Formula, Space group, System, Method, Remark, Result, measured
Mn3Cr3Sn2O16, Cm, -, r2SCAN+U shifted to the HSE06 gap, -, "refractive index (589 nm, 30° from c) 2.37; refractive index for 589 nm light polarised at an angle of 30° to the a-axis 2.65; refractive index nb at 589 nm 2.73", -
Li2HfMoO6, R3, -, r2SCANh, -, computed E_gap 3.8 eV, -
Li7AgCo8C32O32, Cm, -, DFT-r2SCAN, -, density 1.90 g cm⁻³; energy relative to the most stable decomposition products 342 meV per atom; atomisation energy per atom 5.64 eV atom⁻¹, -
BaZnBiF, P4/nmm, -, DFT-PBEsol, -, enthalpy of formation -1.7 eV atom⁻¹, -
NaAu3ZrTe4, Ima2, -, vdW-DF3-opt2, -, energy relative to the ordered P-43m structure 66.05 meV per atom, -
InSeO3F, P21/m, -, DFT (LDA), doubtful: it includes the strain energy of another functional's geometry, enthalpy of formation -1.5 eV atom⁻¹, -
Sr3Al2Ge4, C2/m, p-type conduction, HSE06 + SOC, -, thermopower S with 1e+18 carriers/cm³ at 300 K 6 μV/K; thermopower S with 1e+19 carriers/cm³ at 300 K 38 μV/K; thermopower S with 1e+20 carriers/cm³ at 300 K 56 μV/K; thermopower S with 1e+21 carriers/cm³ at 300 K 28 μV/K, -
Ca5Mg6, C2/m, -, DFT-r2SCAN, -, electronic DOS at the Fermi energy 0.64 per eV per atom, -
Cs2RhO3, Cmcm, -, r2SCAN+rVV10 shifted to the HSE06 gap, -, "n (E ∥ a, λ = 589 nm) 3.35; refractive index nb at 589 nm 1.95; refractive index for 589 nm light polarised parallel to the c-axis 1.71", -
Al5PAsSb3, Imm2, at 1 GPa, evGW0@r2SCAN, -, computed E_gap 1.7 eV, -
Ni7GaAs2Te2, I4/mmm, -, DFT-r2SCAN, -, plasma energy 4.67 eV; Fermi velocity vF (rms) 6.21 ×10⁵ m/s; ρ0 × λ 15.1 ×10⁻¹⁶ Ω m²; lowest plasma frequency ωp 1.55 eV; maximum Drude plasma frequency 5.61 eV; ρ × λ (best axis) 10.7 ×10⁻¹⁶ Ω m², -
ZnGaAsS, R3m, "substitutional O on the As site (O_{As}), under the most favorable growth conditions for the defect", r2SCAN with HSE06 band edges, -, E_form (EF at midgap) 1.77 eV, -
Fe4Ni, I4/m, -, DFT-r2SCAN, -, max. atomic moment 2.88 μ_B; Js 2.40 T; abs((N_↑ − N_↓)/(N_↑ + N_↓)) at EF 56 %; ferromagnetic stabilization energy relative to the lowest competing magnetic order 198 meV per magnetic atom, Fe0.8Ni0.2 (alloy): saturation moment per atom 2.22 μB
(10-1) Sc3AsTe2 surface, C2/m, -, r2SCAN+rVV10, -, surface energy 0.7 J m⁻², -
InLaYAl, F-43m, -, DFT-HSE06, -, computed E_gap 0.0 eV, -
naumannite (disilver selenide), -, "(101)-oriented surface, 2 Ag termination above Ag", DFT-r2SCAN, -, surface energy 0.3 J m⁻², -
Y3Ge5, P-62c, -, DFT-r2SCAN, -, plasma energy 3.31 eV; Fermi velocity vF (rms) 6.63 ×10⁵ m/s; ρ0 × λ 30.7 ×10⁻¹⁶ Ω m²; lowest plasma frequency ωp 2.81 eV; maximum Drude plasma frequency 3.53 eV; ρ × λ (best axis) 27.6 ×10⁻¹⁶ Ω m², -
Zn4V2O9, P21, electron carriers, r2SCAN + SOC, -, thermopower S with 1e+18 carriers/cm³ at 900 K -731 μV/K; thermopower S with 1e+19 carriers/cm³ at 900 K -533 μV/K; thermopower S with 1e+20 carriers/cm³ at 900 K -334 μV/K; thermopower S with 1e+21 carriers/cm³ at 900 K -133 μV/K, -
CdGaAsSe, R3m, -, DFT-PBEsol, -, lowest zone-center optical phonon frequency (negative if imaginary) 42.71 cm-1, -
HfNiRhPd, Pmmm, -, DFT-r2SCAN, -, real dielectric function ε1(633 nm) 23; imaginary relative permittivity (2nk) at 633 nm 24, -
MgCrPd6, P4/mmm, -, DFT-r2SCAN, -, cell length a 3.904 Å; c 7.846 Å, -
TaNb2AlB8, P6/mmm, "substitutional Ti on the Ta site (Ti_{Ta}), 1/4 substitution", AM05, doubtful: it includes the strain energy of another functional's geometry, substitution energy -1.4 eV, -
Cm(NO3)(OH)2, P21, -, r2SCAN+rVV10, -, computed min. direct gap 3.25 eV, -
Pt5ZnAs, P4/mmm, -, DFT-r2SCAN, -, "relative increase in electrical resistivity with temperature at 300 K 0.34 % per K; electrical resistivity at 77 K 5.3 micro-ohm cm; 8 nm wire resistivity at 300 K along the best of three axes 42 micro-ohm cm; current-weighted carrier mean free path ℓ (300 K) 7.3 nm; transport relaxation time τtr (Drude model, 300 K) 10 fs; electronic part of the thermal conductivity at 300 K derived from the electrical resistivity via the W–F law 29 W/(m·K)", -